First-principles data

formula, space group, case, theory, result
"interface of AlP0.4375As0.5625 with Al0.0625Ga0.9375As0.5P0.5, strained to GaAs (001)", -, -, HSE06+SOC, conduction band offset of Al0.0625Ga0.9375As0.5P0.5 with respect to AlP0.4375As0.5625 0.373 eV; valence band offset of AlP0.4375As0.5625 with respect to Al0.0625Ga0.9375As0.5P0.5 -0.537 eV; computed Eg(AlAs0.5625P0.4375) 1.91 eV; computed Eg(Al0.0625Ga0.9375As0.5P0.5) 1.75 eV
KBaGaTe3, Cmcm, -, r2SCAN+rVV10, first-neighbor distance r(Ga–Te) 2.58 Å; first-neighbor distance r(Ba–Te) 3.45 Å; first-neighbor distance r(K–Te) 3.54 Å
diniobium trioxide (Nb2O3), R-3, "(10-11) slab, terminated by O over O and 2 Nb", r2SCAN, energy of the lowest unoccupied surface state below the CBM 0.32 eV; half the trace of the surface stress tensor (tensile positive) 0.2 N/m
Pd2Co, C2/m, -, PBEsol+DMFT, largest persistent d-electron local moment in the paramagnet 1.776 μB; largest equal-time local magnetic moment of any d shell 1.968 μB